First-principles data

| Crystal | Space group | Method | Result |
|---|---|---|---|
| YNi2PaO6 | P21/c | r2SCAN+U | mean spins with what they induce (Ni) 2 μB |
| Ba3Fe2HfO9 | P-3m1 | r2SCAN | mean spins with what they induce (Fe) 3.98 μB |
| VI2Br | Amm2, orthorhombic | r2SCAN+U+rVV10 | mean spins with what they induce (V) 2 μB |
| SrFeN3 | Cmcm | r2SCAN | mean spins with what they induce (Fe) 2.31 μB |
| GaCrNbO6 | P4_2nm, tetragonal | r2SCAN+U | mean spins with what they induce (Cr) 2 μB |
| CaMn(SO4)2 | C2/m, monoclinic | r2SCAN+U | mean spins with what they induce (Mn) 5 μB |
| Mo2CrGe | P4_2/mmc, tetragonal | r2SCAN | mean spins with what they induce (Cr) 1.95 μB |
| Cd(VO)2(PO4)2 | Fdd2, orthorhombic | r2SCAN+U | mean spins with what they induce (V) 1 μB |